DFT (r2SCAN) predicts that AuLa$_3$N$_3$ [P4/mmm] (+2.25% axial strain along [100] at fixed cross-section) has a density of electronic states g(E) within roughly 0.2 eV on either side of the Fermi level of 0.262 states/eV per atom, a strain energy per atom of 5.597 meV atom⁻¹ and an applied uniaxial stress (σ > 0 for tension) of 4.235 GPa.
DFT (r2SCAN) predicts that the (100) facet of LaBa$_4$O$_5$ [I4] (12.8 Å thick film) has a density of electronic states g(E) within roughly 0.2 eV on either side of the Fermi level of 0.266 states/eV per atom.
PBEsol+SOC gives the (110) surface of CoNiSi [Pnma] (4.4 Å film) a density of electronic states g(E) within roughly 0.2 eV on either side of the Fermi level of 1.025 states/eV per atom, a largest local spin magnetic moment μ$_{spin}$ of 1.223 Bohr magnetons and a highest atom-resolved orbital moment m$_L$ in absolute value of 0.065 Bohr magnetons.
rev-vdW-DF2 predicts that InSr$_2$ [I4/mmm] has a density of electronic states g(E) within roughly 0.2 eV on either side of the Fermi level of 0.803 states/eV per atom and a Fermi velocity averaged over the Fermi surface of 4.543 10⁵ m/s.
DFT (PBEsol) predicts that perovskite-type Rh$_3$ScB has a density of electronic states g(E) within roughly 0.2 eV on either side of the Fermi level of 0.628 states/eV per atom.
MGGAC predicts that SnGa$_2$CuSr [Imm2] has a density of electronic states g(E) within roughly 0.2 eV on either side of the Fermi level of 0.333 states/eV per atom.
SG4 gives trigonal CaYAu2Ge2 [P-3m1] a density of electronic states g(E) within roughly 0.2 eV on either side of the Fermi level of 0.480 states/eV per atom.
DFT (PBEsol) predicts that PdCaP [P6$_3$/mmc] has a density of electronic states g(E) within roughly 0.2 eV on either side of the Fermi level of 0.603 states/eV per atom, a polycrystalline shear modulus in the Voigt-Reuss-Hill approximation of 35.02 GPa, a polycrystalline Young's modulus (Hill) of 92.81 GPa, a second-order elastic constant C$_{11}$ of 181.3 GPa, a second-order elastic constant C$_{12}$ of 117.1 GPa and a second-order elastic constant C$_{13}$ of 45.93 GPa.